Task: estimate the DFT (r2SCAN) result for tetragonal AgCuAl2Se4 [I-42m] (remark: signs depend on the cell's orientation).
Answer: d14 -1.2 pC/N and d36 -2.4 pC/N